Measurements on Fe3Al2Si3O12 (garnet (almandine), Ia-3d) find a density of 4.32 g/cm³ (pure synthetic). According to r2SCAN+U, Fe$_{3}$Al$_{2}$Si$_{3}$O$_{12}$ in Cc, #9 has an energy above the hull (EAH) of 0.0 meV/atom and a density of 4.31 g/cm³. At the DFT-r2SCAN level, Hg$_{2}$ZnS$_{3}$ in Cmc2$_{1}$, #36 shows an energy above the hull (EAH) of 27 meV/atom, a cohesive energy of 2.34 eV per atom, a density of 6.59 g/cm³ and a formation energy E$_{f}$ calculated with spin–orbit coupling (SOC) of -0.470 eV per atom. According to r2SCAN+rVV10, Na$_{2}$PbThSe$_{4}$ in P2/m, #10 has an energy above the hull (EAH) of 17 meV/atom, a cohesive energy of 4.29 eV per atom, a density of 6.05 g/cm³ and a formation energy E$_{f}$ calculated with spin–orbit coupling (SOC) of -1.442 eV per atom. According to r2SCAN+rVV10, K3YBi2Te6 in C2/m has an energy above the hull (EAH) of 3 meV/atom, a cohesive energy of 3.31 eV per atom, a density of 5.35 g/cm³ and a formation energy E$_{f}$ calculated with spin–orbit coupling (SOC) of -0.991 eV per atom. According to r2SCAN+rVV10, Rb$_{2}$GdP$_{2}$S$_{7}$ in C2, #5 has an energy above the hull (EAH) of 5 meV/atom, a cohesive energy of 4.09 eV per atom and a density of 3.13 g/cm³. At the r2SCAN+rVV10 level, RbKAgBr$_{3}$ in P2$_{1}$/m, #11 shows an energy above the hull (EAH) of 38 meV/atom, a cohesive energy of 3.00 eV per atom and a density of 3.75 g/cm³. At the r2SCAN+U level, NaMgNiAtO$_{6}$ in P312, #149 shows an energy above the hull (EAH) of 108 meV/atom, a density of 4.87 g/cm³ and a formation energy E$_{f}$ calculated with spin–orbit coupling (SOC) of -1.194 eV per atom. According to DFT-r2SCAN, Hf$_{2}$ZrNi$_{4}$Bi$_{4}$ in I$\bar{4}$2m, #121 has an energy above the hull (EAH) of 0.0 meV/atom, a cohesive energy of 4.59 eV per atom, a density of 10.82 g/cm³ and a formation energy E$_{f}$ calculated with spin–orbit coupling (SOC) of -0.345 eV per atom. According to r2SCAN+rVV10, BiGaTeCl$_{4}$ in I$\bar{4}$, #82 has an energy above the hull (EAH) of 0.0 meV/atom, a cohesive energy of 3.01 eV per atom, a density of 4.25 g/cm³ and a formation energy E$_{f}$ calculated with spin–orbit coupling (SOC) of -1.072 eV per atom. According to r2SCAN+rVV10, C$_{4}$H$_{7}$N$_{3}$O$_{6}$ in P2$_{1}$/c, #14 has an energy above the hull (EAH) of 477 meV/atom, a cohesive energy of 4.33 eV per atom and a density of 1.69 g/cm³. According to r2SCAN+rVV10, Ba$_{2}$SnBi$_{2}$ in Cmc2$_{1}$, #36 has an energy above the hull (EAH) of 36 meV/atom, a cohesive energy of 3.48 eV per atom, a density of 6.80 g/cm³ and a formation energy E$_{f}$ calculated with spin–orbit coupling (SOC) of -0.874 eV per atom. At the DFT-r2SCAN level, K2SiTe3O12 in R-3m shows an energy above the hull (EAH) of 0.0 meV/atom, a cohesive energy of 4.21 eV per atom, a density of 4.75 g/cm³ and a formation energy E$_{f}$ calculated with spin–orbit coupling (SOC) of -1.574 eV per atom. At the r2SCAN+U level, Na$_{6}$MnF$_{8}$ in Fm$\bar{3}$m, #225 shows an energy above the hull (EAH) of 11 meV/atom and a density of 2.91 g/cm³. As measured, CsNO2 (cubic, Pm-3m) has a density of 3.5 g/cm³. At the DFT-r2SCAN level, CsNO2 in P3121 shows an energy above the hull (EAH) of 0.0 meV/atom, a cohesive energy of 3.78 eV per atom and a density of 3.70 g/cm³. At the r2SCAN+rVV10 level, SrCdSn$_{2}$Cl$_{8}$ in P$\bar{1}$, #2 shows an energy above the hull (EAH) of 67 meV/atom, a cohesive energy of 3.36 eV per atom, a density of 3.48 g/cm³ and a formation energy E$_{f}$ calculated with spin–orbit coupling (SOC) of -1.631 eV per atom. At the r2SCAN+rVV10 level, CsTlBeBr$_{4}$ in P2$_{1}$/m, #11 shows an energy above the hull (EAH) of 0.0 meV/atom, a cohesive energy of 3.27 eV per atom, a density of 4.95 g/cm³ and a formation energy E$_{f}$ calculated with spin–orbit coupling (SOC) of -1.389 eV per atom.